{"compound": "GaSiCN", "space_group": "P3m1", "method": "SCAN", "unit cell volume (4 atoms) [Å³]": 43.67}
{"compound": "hcp technetium", "method": "r2SCAN+rVV10", "unit cell volume (2 atoms) [Å³]": 28.20}
{"compound": "Mg₂Hg₄Se₅Te", "space_group": "P3m1", "method": "GGA-PBEsol", "unit cell volume (Z = 1) [Å³]": 347.2}
{"compound": "antifluorite rubidium selenide", "space_group": "Fm-3m", "method": "SevenNet-l3i5 (machine-learned potential)", "unit cell volume (Z = 4) [Å³]": 536.3}